Formula	Symmetry	Functional	Remark	Result
W3Ir2ZnC	Fd-3m	GGA-PBEsol	-	volume of the conventional unit cell 1488 Å³; number of atoms in the cell 112
LiLaSnBi	P4/nmm	r2SCAN+rVV10	-	volume of the conventional unit cell (8 atoms) 220.8 Å³
LaY2TiO6	P3m1	GGA-PBE	-	volume of the conventional unit cell (Z = 1) 135.0 Å³; volume per atom 13.50 Å³
Pt4InP	P4/mmm	r²SCAN	-	volume of the conventional unit cell (Z = 1) 104.6 Å³
Pd3Ge	I4/mcm	DFT-LDA	-	volume of the conventional unit cell (Z = 4) 228.1 Å³
NiPt6Zn	P4/mmm	r²SCAN	-	volume of the conventional unit cell (Z = 1) 116.3 Å³
Mo4ZnC2P	P-6m2	optB86b-vdW	-	volume of the conventional unit cell (Z = 1) 103.5 Å³
Cd2HgSeTe2	Imm2	r²SCAN	-	volume of the conventional unit cell (Z = 2) 320.1 Å³
TlMgPS4	P21/m	r²SCAN	-	volume of the conventional unit cell 327.2 Å³; number of formula units Z 2
WMoSeS3	P3m1	PBE+D3(BJ)	-	volume of the conventional unit cell 107.5 Å³; number of formula units Z 1
MnCr2O6	C2/m	r²SCAN	-	volume of the conventional unit cell 177.8 Å³; number of atoms in the cell 18
La3YBi4	Cmmm	HSE	-	volume of the conventional unit cell (16 atoms) 563.0 Å³
Hf4CN	I-4m2	GGA-PBEsol	-	volume of the conventional unit cell (Z = 2) 189.5 Å³; volume per atom 15.79 Å³
VFe2Pd6	Fmmm	GGA-PBEsol	doubtful	volume of the conventional unit cell 494.0 Å³; number of formula units Z 4
MgHg2S3	Cc	r²SCAN	-	volume of the conventional unit cell 595.5 Å³; number of atoms in the cell 24; volume per atom 24.81 Å³
MgCm2VO6	C2/m	r2SCAN+U	-	volume of the conventional unit cell (20 atoms) 232.0 Å³
AuCu4Ni2	P-1	PET-OMat-S (machine-learned potential)	-	volume of the conventional unit cell 86.56 Å³; number of atoms in the cell 7
CrRhPt14	P4/mmm	r²SCAN	-	volume of the conventional unit cell (Z = 1) 241.4 Å³
Au8GaSb2	C2/m	r²SCAN	-	volume of the conventional unit cell 456.1 Å³; number of formula units Z 2; volume per atom 20.73 Å³
Hf4Co7Ge6	Im-3m	GGA-PBE	-	volume of the conventional unit cell 481.7 Å³; number of formula units Z 2
Na2YBiTeSe3	Pm	PET-MAD-S 1.6 (machine-learned potential)	-	volume of the conventional unit cell 223.4 Å³; number of atoms in the cell 8
LiTlGa2Cl8	R-3	r2SCAN+rVV10	-	volume of the conventional unit cell (hexagonal axes) 879.8 Å³; number of formula units Z 3
ZnSiN2	P-42c	HSE	-	volume of the conventional unit cell 163.4 Å³; number of atoms in the cell 16
kappa-Na2Si2O5	-	r²SCAN	-	volume of the conventional unit cell 465.5 Å³; number of atoms in the cell 36
ordered CdS0.25Se0.75	Cmmm	PET-OMat-S (machine-learned potential)	-	volume of the conventional unit cell 368.6 Å³; number of atoms in the cell 16; volume per atom 23.04 Å³
HgIn4P4S	R3m	r²SCAN	-	volume of the conventional unit cell (hexagonal axes, Z = 3) 773.1 Å³; volume per atom 25.77 Å³
MoAgGa2	P4/mmm	GGA-PBEsol	-	volume of the conventional unit cell (4 atoms) 60.43 Å³; volume per atom 15.11 Å³
YGaAlN3	P21	PET-OMAD-S (machine-learned potential)	-	volume of the conventional unit cell (12 atoms) 152.7 Å³; volume per atom 12.72 Å³
CaSnSe2	R-3m	r²SCAN	-	volume of the conventional unit cell (hexagonal axes, 12 atoms) 325.4 Å³
Ca2RhPt3	R-3m	PET-OMat-S (machine-learned potential)	-	volume of the conventional unit cell (hexagonal axes, 18 atoms) 337.3 Å³
NiAgPd2In	Cm	r²SCAN	-	volume of the conventional unit cell (10 atoms) 162.2 Å³
cubic double perovskite Ba2LuBiO6	-	vdW-DF2	-	volume of the conventional unit cell 675.5 Å³; number of atoms in the cell 40